{"formula": "alpha-O3SiSr", "case": "O interstitial, growth conditions giving the lowest defect formation energy", "xc": "r2SCAN with HSE06 band edges", "formation energy with Fermi level in mid gap [eV]": 2.19}
{"formula": "ordered AgAlTe1.5S0.5", "sg": "C2", "case": "hole carriers", "xc": "HSE06 + SOC", "Seebeck coefficient at 900 K (doping 1e+18 per cm³) [μV/K]": 683, "Seebeck coefficient at 900 K (doping 1e+19 per cm³) [μV/K]": 486, "Seebeck coefficient at 900 K (doping 1e+20 per cm³) [μV/K]": 298, "Seebeck coefficient at 900 K (doping 1e+21 per cm³) [μV/K]": 144}
{"formula": "rock-salt PbTe", "sg": "Fm-3m", "xc": "HSE", "least vertical distance from the electrons' band to the next, near its edge, in HSE06, up to 5 eV [eV]": 1.33}
{"formula": "ordered Ba4.5Ca1.5La2Fe4O15", "sg": "P1", "case": "(10-1) surface", "xc": "r2SCAN+U", "remark": "may be polar", "surface energy [J/m2]": 1.01}
{"formula": "MgO4PtZn", "sg": "Imma", "xc": "r2SCAN+D3(BJ)-ATM", "mean electron mass [m_e]": 0.47}
{"formula": "Ba2IO2SSb", "sg": "P21/m", "xc": "HSE", "calculated least direct gap [eV]": 3.68, "calculated band gap with spin-orbit coupling [eV]": 3.44, "calculated least direct gap with spin-orbit coupling [eV]": 3.61}
{"formula": "Rh2Sn in contact with Ge(100)", "xc": "r2SCAN with HSE06 band edges", "remark": "this method failed its lab check", "electron barrier [eV]": 0.61, "hole barrier [eV]": 0.04}
{"formula": "Ba2Zn3", "sg": "R-3m", "xc": "r²SCAN", "electrons per atom (filled shells, Ba 5p)": 6.0, "band centre from the Fermi level (filled shells, Ba 5p) [eV]": -14.13, "electrons per atom (filled shells, Zn 3d)": 10, "band centre from the Fermi level (filled shells, Zn 3d) [eV]": -7.40}
{"formula": "Ga5InP2Sb4", "sg": "P3m1", "case": "at the lattice parameters of InGa5P2As4", "xc": "r²SCAN", "mean distance to the nearest neighbour [Å]": 2.414, "mean distance from the Sb site to its 4 nearest neighbours [Å]": 2.521}
{"formula": "C4CuK3N4", "sg": "R3c", "xc": "r2SCAN+D3(BJ)-ATM", "lowest optical phonon at the zone centre (negative if imaginary) [cm⁻¹]": 47.77, "mean electronic relative permittivity": 2.522, "long-wavelength refractive index (mean over directions)": 1.588, "birefringence (extraordinary less ordinary index)": -0.010, "experiment": "refractive index 1.5215 (at 589 nm, 298 K)"}
{"formula": "GeHfIrLi", "sg": "F-43m", "case": "at the lattice parameters of LiHfIrSi", "xc": "GGA-PBEsol", "lowest optical phonon at the zone centre (negative if imaginary) [cm⁻¹]": 175.7}
{"formula": "GaRhTh", "sg": "P-62m", "case": "Mo in dilute solid solution", "xc": "r²SCAN", "remark": "it replaces Rh; with a chemical potential of -1.51 eV for the replaced atom", "heat of solution from its element [eV]": 0.95}